Simulation summary

## K2TlSbI6 in R3
r2SCAN+rVV10 results
electric field gradient Vzz at Tl: 2.52 ×10²¹ V/m²
EFG asymmetry parameter η at the Tl site: 0.00
electric field gradient Vzz at Sb: 0.112 ×10²¹ V/m²
EFG asymmetry parameter η at the Sb site: 0.00
Sb NQCC (absolute value): 1.47 MHz
max. NQR freq. (Sb): 0.441 MHz

## Fe2Pd6Ga in Fmmm
r2SCAN results
logarithmic volume derivative of the magnetic moment: 0.21
inverse volume compressibility: 170 GPa